Calculated properties

## Pd₄ZnAl₃ (R3̄m, rhombohedral), (112̄0) facet
r2SCAN results
remark: on (11−20), S next to Al, H to Pd
ΔE‡_diss(H₂S*, r²SCAN): 0.27 eV
E_TS(H₂S dissociation, r²SCAN): -0.007 eV